DFT results

CuTe/diamond(001) stack by r²SCAN → interface energy per unit area 4.54 J m-2
ErS/Si(110) stack by r²SCAN → interface energy per unit area 0.74 J m-2